formula	space group	theory	formation enthalpy [eV per atom]
Y2Sc5Ni2	Cmce	DFT (r2SCAN)	-0.15